Computed values

Calculations on Ba3P4 (Fdd2, #43) with r2SCAN+rVV10 yield a cell volume V of 1669 Å³ and a number of atoms in the cell of 56. With HSE06, we obtain for Cu2SiS3 (Cmc2_1, #36) a cell volume V (24 atoms) of 428.6 Å³. With PET-MAD-S 1.6 (machine-learned potential), we obtain for HfTeCl2 (R3m, #160) a unit cell volume (hexagonal axes, 12 atoms) of 273.4 Å³. With rVV10, we obtain for WMoSe2Te2 (P-6m2) a cell volume V of 143.1 Å³, a number of atoms in the cell of 6 and a volume per atom of 23.85 Å³. With r2SCAN, we obtain for L12 LuPt3 a cell volume V of 67.32 Å³, a number of atoms in the cell of 4 and a volume per atom of 16.83 Å³. With r2SCAN, we obtain for RbZn4As3 (R-3m, #166) a cell volume (hexagonal axes) of 541.2 Å³, a number of atoms in the cell of 24 and a volume per atom of 22.55 Å³. Calculations on Sc6IrRh3Cu2 (Cm, #8) with SevenNet-0 (machine-learned potential) yield a cell volume of 411.2 Å³ and a number of formula units Z of 2. Calculations on CsVAs2 (Fd-3m, #227) with HSE06 yield a volume of the conventional unit cell of 1143 Å³, a number of formula units Z of 8 and a volume per atom of 35.71 Å³. Calculations on Ba4TiSb4 (P4_2/nmc, #137) with r2SCAN+rVV10 yield a unit cell volume of 723.2 Å³ and a number of atoms in the cell of 18. Calculations on Y3Ni8 (P-4m2, #115) with r2SCAN yield a unit cell volume (Z = 1) of 170.7 Å³ and a volume per atom of 15.52 Å³. Calculations on MgTiO3 (R3m, #160) with rigid-ion Morse (force field) yield a volume of the conventional unit cell (hexagonal axes) of 171.1 Å³ and a number of formula units Z of 3. With r2SCAN+U, we obtain for TlCoOsO6 (P312, #149) a unit cell volume (Z = 1) of 105.4 Å³. Calculations on cubic Lu2Ge2O7 with MACE-MPA-0 (machine-learned potential) yield a cell volume V of 967.8 Å³, a number of formula units Z of 8 and a volume per atom of 11.00 Å³. With r2SCAN+D3(BJ), we obtain for WMoS2Se2 (Cm, #8) a volume of the conventional unit cell of 231.2 Å³, a number of formula units Z of 2 and a volume per atom of 19.27 Å³. With r2SCAN+rVV10, we obtain for TiMo2TaTe8 (P-6m2, #187) a unit cell volume of 321.6 Å³, a number of formula units Z of 1 and a volume per atom of 26.80 Å³. Calculations on Hg2Ta2O7 (Imma, #74) with r2SCAN yield a unit cell volume (44 atoms) of 576.4 Å³. With r2SCAN, we obtain for CePr3Pm2N6 (C2/m, #12) a unit cell volume (Z = 2) of 406.8 Å³. Calculations on LuOAt (C2/m, #12) with HSE06+D3 yield a unit cell volume of 592.1 Å³ and a number of atoms in the cell of 24. Calculations on SnAu2Br8 (P-1, #2) with r2SCAN+D3(BJ) yield a volume of the unit cell (Z = 1) of 329.0 Å³. With r2SCAN, we obtain for Pb2AlTaO6 (P4/mmm, #123) a volume of the conventional unit cell (10 atoms) of 122.4 Å³. With EAM (force field), we obtain for AuCd-type MoPt a unit cell volume of 63.84 Å³ and a number of atoms in the cell of 4. Calculations on CsBr3 (R-3m, #166) with HISS yield a cell volume (hexagonal axes, Z = 3) of 462.4 Å³. With PBE+D4, we obtain for wurtzite AlSb (P6_3mc, #186) a unit cell volume of 116.5 Å³ and a number of formula units Z of 2. With r2SCAN, we obtain for MgSe2O5 (Pbcn, #60) a unit-cell volume (Z = 4) of 428.5 Å³.